First-principles data

[PBEsol] AsAlNSb (No. 156): reflectance at 589 nm = 43.57 %, extinction coefficient at 589 nm = 2.303, refractive index at 193 nm = 1.148, extinction coefficient at 193 nm = 2.265
[r2SCAN+rVV10] NaCaNpBr6 (P-31c): nearest neighbours (Ca–Br) = 2.88 Å, nearest neighbours (Np–Br) = 2.90 Å, nearest neighbours (Na–Br) = 2.98 Å
[r2SCAN] Ba2Nb2O7 (No. 12): electron Frohlich coupling = 2.72, electron polaron binding = 138 meV, electron polaron mass = 1.0 m_e, hole Frohlich coupling = 6.36, mean longitudinal polar phonon = 49 meV
[r2SCAN+rVV10] chalcopyrite Ga2SbAs (101), terminated by a half-occupied layer of Ga over Sb, from the bulk band edges: surface electron affinity = 4.1 eV
[r2SCAN with HSE06 band edges] monoclinic HfO2, O-site As, Wyckoff position 4e (0.43, 0.17, 0.66), at the chemical potential limit most favorable to the defect (remark: further charges may be stable): formation energy with Fermi level in mid gap = 4.21 eV
[r2SCAN] W7ReC8 (No. 187): density = 15.74 g/cm³, energy above competing phases = -1 meV/atom, cohesive energy = 7.93 eV/atom, states at Fermi level = 0.10 per eV per atom
[r2SCAN+rVV10] Cu2ZnTe3 (No. 9): calculated band gap = 0.0 eV
[HSE06] Bi4Te5S (No. 166): calculated least direct gap = 0.72 eV